Computed values

r2SCAN + spin-orbit coupling run on Ga₄SiO₈ [C2/m], n-type conduction finished: 900 K Seebeck coefficient when doped to 1e+18 carriers per cubic centimeter = -492 μV K⁻¹, 900 K Seebeck coefficient when doped to 1e+19 carriers per cubic centimeter = -296 μV K⁻¹, 900 K Seebeck coefficient when doped to 1e+20 carriers per cubic centimeter = -124 μV K⁻¹
HSE06 + spin-orbit coupling run on stannite Ag₂CdSnS₄, n-type conduction finished: 900 K Seebeck coefficient when doped to 1e+18 carriers per cubic centimeter = -418 μV K⁻¹, 900 K Seebeck coefficient when doped to 1e+19 carriers per cubic centimeter = -228 μV K⁻¹, 900 K Seebeck coefficient when doped to 1e+20 carriers per cubic centimeter = -85 μV K⁻¹
HSE06 + spin-orbit coupling run on C₄H₁₂F₂Ga₂N₂O₈P₂ [P1̄], n-type conduction finished: 900 K Seebeck coefficient when doped to 1e+18 carriers per cubic centimeter = -595 μV K⁻¹, 900 K Seebeck coefficient when doped to 1e+19 carriers per cubic centimeter = -398 μV K⁻¹, 900 K Seebeck coefficient when doped to 1e+20 carriers per cubic centimeter = -208 μV K⁻¹, 900 K Seebeck coefficient when doped to 1e+21 carriers per cubic centimeter = -59 μV K⁻¹
r2SCAN + spin-orbit coupling run on beta-FeP₄, n-type conduction (remark: The undoped crystal's own electrons and holes change the coefficient by 10 μV/K or more up to 10¹⁸ per cm³ at 900 K, and the second set's often at heavier doping and lower temperature too. Those values hang on the gap, and on giving electrons and holes the same relaxation time. r2SCAN usually makes a gap too narrow) finished: 900 K Seebeck coefficient when doped to 1e+18 carriers per cubic centimeter = -555 μV K⁻¹, 900 K Seebeck coefficient when doped to 1e+19 carriers per cubic centimeter = -579 μV K⁻¹, 900 K Seebeck coefficient when doped to 1e+20 carriers per cubic centimeter = -386 μV K⁻¹, 900 K Seebeck coefficient when doped to 1e+21 carriers per cubic centimeter = -199 μV K⁻¹
HSE06 + spin-orbit coupling run on Y₂CrN₄ [P2₁/m], n-type conduction finished: 900 K Seebeck coefficient when doped to 1e+18 carriers per cubic centimeter = -706 μV K⁻¹, 900 K Seebeck coefficient when doped to 1e+19 carriers per cubic centimeter = -507 μV K⁻¹, 900 K Seebeck coefficient when doped to 1e+20 carriers per cubic centimeter = -310 μV K⁻¹, 900 K Seebeck coefficient when doped to 1e+21 carriers per cubic centimeter = -124 μV K⁻¹
HSE06 + spin-orbit coupling run on MgGe2O5 [P-1], electrons finished: 900 K Seebeck coefficient when doped to 1e+18 carriers per cubic centimeter = -498 μV K⁻¹, 900 K Seebeck coefficient when doped to 1e+19 carriers per cubic centimeter = -302 μV K⁻¹, 900 K Seebeck coefficient when doped to 1e+20 carriers per cubic centimeter = -128 μV K⁻¹
HSE06 + spin-orbit coupling run on α-MoO₃ [Pnma], positive charge carriers (holes) finished: 900 K Seebeck coefficient when doped to 1e+18 carriers per cubic centimeter = 776 μV K⁻¹, 900 K Seebeck coefficient when doped to 1e+19 carriers per cubic centimeter = 578 μV K⁻¹, 900 K Seebeck coefficient when doped to 1e+20 carriers per cubic centimeter = 380 μV K⁻¹, 900 K Seebeck coefficient when doped to 1e+21 carriers per cubic centimeter = 187 μV K⁻¹
HSE06 + spin-orbit coupling run on BiScO₃ [Pnma], n-type conduction finished: 900 K Seebeck coefficient when doped to 1e+18 carriers per cubic centimeter = -779 μV K⁻¹, 900 K Seebeck coefficient when doped to 1e+19 carriers per cubic centimeter = -580 μV K⁻¹, 900 K Seebeck coefficient when doped to 1e+20 carriers per cubic centimeter = -382 μV K⁻¹, 900 K Seebeck coefficient when doped to 1e+21 carriers per cubic centimeter = -187 μV K⁻¹
r2SCAN + spin-orbit coupling run on pyrite FeS₂ [Pa3̄], n-type conduction (remark: The undoped crystal's own electrons and holes change the coefficient by 10 μV/K or more up to 10¹⁸ per cm³ at 900 K, and the second set's often at heavier doping and lower temperature too. Those values hang on the gap, and on giving electrons and holes the same relaxation time. r2SCAN usually makes a gap too narrow) finished: 900 K Seebeck coefficient when doped to 1e+18 carriers per cubic centimeter = -416 μV K⁻¹, 900 K Seebeck coefficient when doped to 1e+19 carriers per cubic centimeter = -334 μV K⁻¹, 900 K Seebeck coefficient when doped to 1e+20 carriers per cubic centimeter = -159 μV K⁻¹
HSE06 + spin-orbit coupling run on Na3MgHP2O8 [P-1], holes finished: 900 K Seebeck coefficient when doped to 1e+18 carriers per cubic centimeter = 818 μV K⁻¹, 900 K Seebeck coefficient when doped to 1e+19 carriers per cubic centimeter = 619 μV K⁻¹, 900 K Seebeck coefficient when doped to 1e+20 carriers per cubic centimeter = 421 μV K⁻¹, 900 K Seebeck coefficient when doped to 1e+21 carriers per cubic centimeter = 225 μV K⁻¹
HSE06 + spin-orbit coupling run on LiP5 [Pna21], electrons finished: 900 K Seebeck coefficient when doped to 1e+18 carriers per cubic centimeter = -678 μV K⁻¹, 900 K Seebeck coefficient when doped to 1e+19 carriers per cubic centimeter = -481 μV K⁻¹, 900 K Seebeck coefficient when doped to 1e+20 carriers per cubic centimeter = -289 μV K⁻¹, 900 K Seebeck coefficient when doped to 1e+21 carriers per cubic centimeter = -133 μV K⁻¹
r2SCAN + spin-orbit coupling run on MgCd₂ZnO₄ [Imma], n-type conduction (remark: The undoped crystal's own electrons and holes change the coefficient by 10 μV/K or more up to 10¹⁸ per cm³ at 900 K, and the second set's often at heavier doping and lower temperature too. Those values hang on the gap, and on giving electrons and holes the same relaxation time. r2SCAN usually makes a gap too narrow. HSE06 gives these bands a gap of 1.92 eV) finished: 900 K Seebeck coefficient when doped to 1e+18 carriers per cubic centimeter = -420 μV K⁻¹, 900 K Seebeck coefficient when doped to 1e+19 carriers per cubic centimeter = -244 μV K⁻¹, 900 K Seebeck coefficient when doped to 1e+20 carriers per cubic centimeter = -90 μV K⁻¹
r2SCAN + spin-orbit coupling run on AgAlTeSe [I212121], electrons finished: 900 K Seebeck coefficient when doped to 1e+18 carriers per cubic centimeter = -417 μV K⁻¹, 900 K Seebeck coefficient when doped to 1e+19 carriers per cubic centimeter = -227 μV K⁻¹, 900 K Seebeck coefficient when doped to 1e+20 carriers per cubic centimeter = -87 μV K⁻¹
r2SCAN + spin-orbit coupling run on SrHfSiO5 [C2/c], holes finished: 900 K Seebeck coefficient when doped to 1e+18 carriers per cubic centimeter = 789 μV K⁻¹, 900 K Seebeck coefficient when doped to 1e+19 carriers per cubic centimeter = 590 μV K⁻¹, 900 K Seebeck coefficient when doped to 1e+20 carriers per cubic centimeter = 392 μV K⁻¹, 900 K Seebeck coefficient when doped to 1e+21 carriers per cubic centimeter = 192 μV K⁻¹
r2SCAN + spin-orbit coupling run on Ge2OF4 [Cc], holes (remark: The holes are so heavy that they may hop rather than move in bands, which the calculation assumes) finished: 900 K Seebeck coefficient when doped to 1e+18 carriers per cubic centimeter = 828 μV K⁻¹, 900 K Seebeck coefficient when doped to 1e+19 carriers per cubic centimeter = 629 μV K⁻¹, 900 K Seebeck coefficient when doped to 1e+20 carriers per cubic centimeter = 431 μV K⁻¹, 900 K Seebeck coefficient when doped to 1e+21 carriers per cubic centimeter = 235 μV K⁻¹
HSE06 + spin-orbit coupling run on La₂Si₄CN₆ [Pnma], positive charge carriers (holes) finished: 900 K Seebeck coefficient when doped to 1e+18 carriers per cubic centimeter = 709 μV K⁻¹, 900 K Seebeck coefficient when doped to 1e+19 carriers per cubic centimeter = 510 μV K⁻¹, 900 K Seebeck coefficient when doped to 1e+20 carriers per cubic centimeter = 315 μV K⁻¹, 900 K Seebeck coefficient when doped to 1e+21 carriers per cubic centimeter = 136 μV K⁻¹